Calculated properties

crystal & symmetry & case & functional & result \\
\hline
SnAg2SbBi2 & Cm, #8 & - & r²SCAN & density of states N(E) averaged over approximately EF ± 0.2 eV 0.377 states/eV per atom \\
NiRh5 & P4/mmm, #123 & ε_[001] = +2%, uniaxial & r2SCAN-L & density of states N(E) averaged over approximately EF ± 0.2 eV 1.554 states/eV per atom; total energy per atom referenced to zero strain 3.642 meV atom⁻¹; σ_uniaxial (tensile > 0) 4.534 GPa \\
GaLa2Ge & Fm-3m, #225 & - & r²SCAN & density of states N(E) averaged over approximately EF ± 0.2 eV 0.636 states/eV per atom; Fermi velocity averaged over the Fermi surface 4.668 10⁵ m/s; directionally averaged bare plasma frequency 4.218 eV; orientationally averaged ρλ figure of merit 18.81 10⁻¹⁶ Ω m² \\
Ir2TiCaGe & I-4m2, #119 & (100) slab, 8.1-Å-thick slab & mBEEF & density of states N(E) averaged over approximately EF ± 0.2 eV 0.647 states/eV per atom \\
V8Sn & I4/mmm & (101) surface, 11.5 Å film & GGA-PBEsol & density of states N(E) averaged over approximately EF ± 0.2 eV 1.155 states/eV per atom \\
TaTi2SiC4 & P3m1 & - & GGA-PBEsol & density of states N(E) averaged over approximately EF ± 0.2 eV 0.349 states/eV per atom \\
Al3Cu3NbTa & P4mm, #99 & +3% biaxial strain parallel to (001) & HSE & density of states N(E) averaged over approximately EF ± 0.2 eV 0.381 states/eV per atom; total energy per atom referenced to zero strain 17.23 meV atom⁻¹; mean in-plane normal stress in the tension-positive convention 5.604 GPa \\
GaRuY & P-6m2, #187 & - & r²SCAN & density of states N(E) averaged over approximately EF ± 0.2 eV 0.616 states/eV per atom; Fermi velocity averaged over the Fermi surface 5.084 10⁵ m/s; directionally averaged bare plasma frequency 5.177 eV; bare in-plane plasma frequency ωp,ab 5.818 eV; ωp ∥ c 3.563 eV; orientationally averaged ρλ figure of merit 11.09 10⁻¹⁶ Ω m² \\
Ni2PtY3 & P4/mmm, #123 & - & r2SCAN+rVV10 & density of states N(E) averaged over approximately EF ± 0.2 eV 0.602 states/eV per atom \\
AlAgRuTa & F-43m, #216 & - & r²SCAN & density of states N(E) averaged over approximately EF ± 0.2 eV 0.894 states/eV per atom; Fermi velocity averaged over the Fermi surface 2.684 10⁵ m/s \\
BiTi2LaO6 & I4mm, #107 & - & WC & density of states N(E) averaged over approximately EF ± 0.2 eV 0.448 states/eV per atom; spin polarization P close to the Fermi level 39.26 %; largest single-site spin moment (m_max) 0.427 μB \\
Al3Ni2Ru & P-3m1, #164 & +0.75% biaxial strain parallel to (11-20) & HSE & density of states N(E) averaged over approximately EF ± 0.2 eV 0.351 states/eV per atom; total energy per atom referenced to zero strain 1.431 meV atom⁻¹; mean in-plane normal stress in the tension-positive convention 2.366 GPa \\